DFT results

tetragonal Sc<sub>4</sub>MnAl<sub>3</sub> [#123] by DFT (PBEsol) → volume of the unit cell 143.8 Å³, number of atoms in the cell 8, volume per atom 17.98 Å³
rhombohedral Fe<sub>5</sub>CoPd<sub>2</sub> [#166] by r2SCAN meta-GGA → volume of the unit cell (hexagonal axes, 24 atoms) 309.4 Å³, volume per atom 12.89 Å³
Ga3Al2PSb2As2 [Cm] by DFT (PBEsol) → volume of the unit cell 496.3 Å³, number of atoms in the cell 20, volume per atom 24.81 Å³
tetragonal BiSn<sub>2</sub>Te<sub>2</sub> [#139] by r2SCAN meta-GGA → volume of the unit cell 653.2 Å³, number of formula units Z 4, volume per atom 32.66 Å³
trigonal Cu<sub>2</sub>MgSiO<sub>4</sub> [#164] by DFT (PBEsol) → volume of the unit cell 84.56 Å³, number of formula units Z 1
BiSc2AlTe5 [P3m1] by r2SCAN+rVV10 → volume of the unit cell (54 atoms) 1695 Å³
rhombohedral Sb<sub>2</sub>PAs [#160] by SevenNet-l3i5 (machine-learned potential) → volume of the unit cell (hexagonal axes, 12 atoms) 377.4 Å³
tetragonal Sc<sub>3</sub>AgIn<sub>2</sub> [#123] by PET-OMat-S (machine-learned potential) → volume of the unit cell 131.4 Å³, number of formula units Z 1
monoclinic Sc<sub>3</sub>HfFe<sub>2</sub>Co<sub>2</sub>Sn<sub>4</sub> [#6] by r2SCAN meta-GGA → volume of the unit cell 225.7 Å³, number of formula units Z 1
LiNCO [R3m] by DFT (PBEsol) → volume of the unit cell (hexagonal axes, Z = 3) 128.5 Å³, volume per atom 10.71 Å³
monoclinic SnSbSe<sub>4</sub> [#10] by r2SCAN+rVV10 → volume of the unit cell 159.9 Å³, number of atoms in the cell 6, volume per atom 26.65 Å³
rhombohedral PtIn<sub>2</sub>GeO<sub>6</sub> [#146] by vdW-DF2 → volume of the unit cell (hexagonal axes) 416.4 Å³, number of formula units Z 3
Hf2CS MAX phase [P63/mmc] by r2SCAN meta-GGA → volume of the unit cell (8 atoms) 118.2 Å³, volume per atom 14.77 Å³
rhombohedral GaAl<sub>3</sub>S<sub>6</sub> [#146] by DFT (PBE) → volume of the unit cell (hexagonal axes) 534.2 Å³, number of formula units Z 3
orthorhombic TlScSiSeS<sub>3</sub> [#19] by r2SCAN meta-GGA → volume of the unit cell 673.4 Å³, number of formula units Z 4, volume per atom 24.05 Å³
orthorhombic SrV<sub>10</sub>O<sub>15</sub> [#64] by r2SCAN+U → volume of the unit cell (Z = 4) 1112 Å³
Pb3SnSe4 [Cmmm] by DFT (PBEsol) → volume of the unit cell (16 atoms) 446.4 Å³, volume per atom 27.90 Å³
Mg2SeTe [R3m] by HSE06 hybrid DFT → volume of the unit cell (hexagonal axes) 358.9 Å³, number of atoms in the cell 12, volume per atom 29.91 Å³
monoclinic Ba<sub>2</sub>CaB<sub>2</sub>S<sub>6</sub> [#12] by DFT (PBEsol) → volume of the unit cell 513.4 Å³, number of formula units Z 2
tetragonal SrPbGe<sub>2</sub>O<sub>6</sub> [#123] by DFT (PBEsol) → volume of the unit cell (Z = 1) 112.3 Å³, volume per atom 11.23 Å³
monoclinic Al<sub>4</sub>SeS<sub>5</sub> [#8] by HSE06+D3(BJ) → volume of the unit cell 385.6 Å³, number of atoms in the cell 20, volume per atom 19.28 Å³
orthorhombic Y<sub>6</sub>RhZn<sub>5</sub> [#65] by MACE-MPA-0 (machine-learned potential) → volume of the unit cell 536.0 Å³, number of atoms in the cell 24
hexagonal BaPt<sub>5</sub> [#191] by DFT (PBEsol) → volume of the unit cell (Z = 1) 113.4 Å³, volume per atom 18.89 Å³
Mn3RuOs [Imm2] by r2SCAN meta-GGA → volume of the unit cell 134.4 Å³, number of atoms in the cell 10